r2SCAN with HSE06 band edges gives the P_N defect in cubic scandium nitride (in the growth limit that most favours this defect) a formation energy at the VBM for charge state 0 of 2.87 eV.